{"formula": "Mg2CuIn", "sg": "P6_3/mmc, hexagonal", "xc": "DFT (r2SCAN)", "average QTAIM charge of Mg [e]": 1.44, "average QTAIM charge of Cu [e]": -2.02, "average QTAIM charge of In [e]": -0.86}